La2MnIr4Ge3 in P-4m2 was studied in r²SCAN, where its cell volume V equals 186.7 Å³, its number of atoms in the cell equals 10 and its volume per atom equals 18.67 Å³.
Within r2SCAN+rVV10, SnBeTl2Se4 in I-4 is found to have a cell volume V (Z = 2) of 437.1 Å³.
Na6SeS5 in P321 was studied in r2SCAN+rVV10, where its cell volume V equals 525.1 Å³ and its number of atoms in the cell equals 24.
Within GGA-PBE, IrCo3Si4 in R3 is found to have a cell volume V (hexagonal axes) of 279.2 Å³ and a number of atoms in the cell of 24.